Simulation summary

r²SCAN gives Ba2Pt7Al12 in P-6 a shear modulus of 44.4 GPa, an elastic modulus (E) of 118 GPa, a lateral contraction ratio ν of 0.33, a density of 8.72 g/cm3, a bulk modulus under hydrostatic loading of 114 GPa and a universal anisotropy index (5G_V/GR + KV/KR − 6) of 0.04.
r²SCAN predicts that AgGa3As2Se2 in P-4m2 has an average volume per atom of 23.8 Å^3/atom.